With r2SCAN with HSE06 band edges, we obtain for PtGe2 on Ge(111) an electron barrier of 0.713 eV and a hole barrier of -0.0608 eV.